Computed values

According to HSE, CsAlH2 [Cmcm] has a magnetic moment of 0.0 μB/atom.
According to r²SCAN, SnGa$_4$Hg$_3$Ac$_2$ [P-4m2, tetragonal] has a magnetic moment of 0.0 μB/atom.
According to HSE, AgGaTe2 [Pmc21] has a magnetic moment of 0.0 μB/atom.
According to GGA-PBEsol, VTaCO [P-6m2] (on the lattice of VTaCN) has a magnetic moment of 0.0 μB/atom.
At the optB86b-vdW level, SbSeI [Pmn2$_1$, orthorhombic] shows a magnetic moment of 0.0 μB/atom.
At the r²SCAN level, PtIrNiFe$_2$ [Imm2, orthorhombic] shows a magnetic moment of 1.7 μB/atom.
At the r2SCAN+rVV10 level, InSb$_5$ [Immm, orthorhombic] shows a magnetic moment of 0.0 μB/atom.
According to r2SCAN+U, Fe$_2$KF$_7$ [Cmc2$_1$, orthorhombic] has a magnetic moment of 0.0 μB/atom.
According to r2SCAN+rVV10, Ni$_4$Bi$_3$S$_3$ [P2$_1$/m, monoclinic] has a magnetic moment of 0.0 μB/atom.
According to r²SCAN, AuCuPd$_2$Y$_4$ [I4/mmm, tetragonal] has a magnetic moment of 0.0 μB/atom.
According to GGA-PBE, Ga$_7$CoEu$_2$ [Amm2, orthorhombic] has a magnetic moment of 0.0 μB/atom.
At the GGA-PBE level, V$_3$Se$_7$ [C2/m, monoclinic] shows a magnetic moment of 0.1 μB/atom.